First-principles data

compound  symmetry  method  remark  result
Ca2LaNi  P4mm  r²SCAN  -  unit cell volume 124.0 Å³; number of formula units Z 1
ordered In₀.₅Al₀.₅Sb₀.₅As₀.₅  #156  SevenNet-0 (machine-learned potential)  -  unit cell volume 119.6 Å³; number of atoms in the cell 4; volume per atom 29.91 Å³
CsSbF6  R-3  PBE  -  unit cell volume (hexagonal axes) 488.6 Å³; number of formula units Z 3; volume per atom 20.36 Å³
Br₂H₆MnN₂  #12  r²SCAN+rVV10  -  unit cell volume 276.5 Å³; number of formula units Z 2
CrPd₃Ti₄  #123  r²SCAN  -  unit cell volume 122.2 Å³; number of atoms in the cell 8
AlNi₂  #189  r²SCAN  -  unit cell volume (Z = 3) 102.2 Å³; volume per atom 11.36 Å³
K₂Mg₃Pb₂  #72  r²SCANh  -  unit cell volume 843.9 Å³; number of atoms in the cell 28
Au₃Ca₄Sb  #139  r²SCAN  -  unit cell volume 396.4 Å³; number of formula units Z 2; volume per atom 24.78 Å³
ZnWSe4  Pnc2  PET-OMAD-S (machine-learned potential)  -  unit cell volume (Z = 2) 248.5 Å³
Hf₃O₈Sn  #115  r²SCAN  -  unit cell volume 133.1 Å³; number of formula units Z 1; volume per atom 11.09 Å³
Al₂GaGd₃Ni₃  #38  PBEsol  -  unit cell volume 317.8 Å³; number of atoms in the cell 18
NbAsP  P-1  LC-ωPBE  -  unit cell volume 97.87 Å³; number of atoms in the cell 6; volume per atom 16.31 Å³
CH4  I-43m  rev-vdW-DF2  doubtful: two programs disagree under rev-vdW-DF2  unit cell volume 92.19 Å³; number of formula units Z 2
holmium tribromide  #12  r²SCAN+rVV10  -  unit cell volume 541.3 Å³; number of atoms in the cell 16
Ta4WRe  P4/mmm  HSEsol  -  unit cell volume (6 atoms) 99.63 Å³; volume per atom 16.61 Å³
gallium germanium telluride  #166  SevenNet-l3i5+D3(BJ) (machine-learned potential)  -  unit cell volume (hexagonal axes, 18 atoms) 498.9 Å³